Formula, Symmetry, Method, Total magnetic moment [μB/formula unit]
NaFe47Ge16, I4/mmm, r²SCAN, 122.59
beta-Ge₃N₄, -, HSE, 0.00